{"compound": "cubic GaMn3", "space_group": "Fm-3m", "method": "optB86b-vdW", "unit cell volume [Å³]": 188.9, "number of atoms in the cell": 16}
{"compound": "niobium tantalum carbide NbTa2C3", "space_group": "C2/m", "method": "HSE06", "unit cell volume (Z = 2) [Å³]": 132.2}
{"compound": "lithium nickel fluoride LiNi3F12", "space_group": "R3", "method": "r2SCAN+U", "unit cell volume (hexagonal axes) [Å³]": 508.8, "number of formula units Z": 3, "volume per atom [Å³]": 10.60}
{"compound": "Hf-Zr-Ir compound HfZrIr", "space_group": "I4mm", "method": "r²SCAN", "unit cell volume [Å³]": 113.8, "number of formula units Z": 2, "volume per atom [Å³]": 18.97}
{"compound": "Mg-Au-Ga compound Mg2AuGa8", "space_group": "P4/mmm", "method": "r²SCAN", "unit cell volume (11 atoms) [Å³]": 200.3}
{"compound": "TiAl3-type Pd3V", "method": "PET-OMat-S (machine-learned potential)", "unit cell volume (8 atoms) [Å³]": 116.9}
{"compound": "half-Heusler AsNaZn", "method": "r²SCAN", "unit cell volume [Å³]": 244.5, "number of atoms in the cell": 12}
{"compound": "Al3As2Sb", "space_group": "P3m1", "method": "PET-MAD-S 1.6 (machine-learned potential)", "unit cell volume (6 atoms) [Å³]": 150.3}
{"compound": "PdTe2 (palladium ditelluride)", "space_group": "Pa-3", "method": "PBE", "unit cell volume (Z = 4) [Å³]": 298.4}
{"compound": "NaFe2CrOF8", "space_group": "Pnma", "method": "r2SCAN+U", "unit cell volume (52 atoms) [Å³]": 642.7}
{"compound": "hexagonal Laves phase zirconium dialuminide", "method": "PBE+D3", "unit cell volume [Å³]": 205.6, "number of formula units Z": 4}
{"compound": "magnesium metasilicate post-perovskite", "method": "rigid-ion Morse (force field)", "unit cell volume (20 atoms) [Å³]": 174.0}
{"compound": "cesium zinc sulfide Cs2Zn3S4", "space_group": "C222", "method": "r2SCAN+rVV10", "unit cell volume [Å³]": 447.8, "number of formula units Z": 2}
{"compound": "CSTl2V", "space_group": "P-6m2", "method": "MACE-MPA-0 (machine-learned potential)", "unit cell volume [Å³]": 101.4, "number of atoms in the cell": 5, "volume per atom [Å³]": 20.27}
{"compound": "GaCr4Se8", "space_group": "F-43m", "method": "r²SCAN", "unit cell volume [Å³]": 1129, "number of atoms in the cell": 52}
{"compound": "B16HTi8", "space_group": "P-6m2", "method": "r²SCAN", "unit cell volume [Å³]": 206.0, "number of atoms in the cell": 25}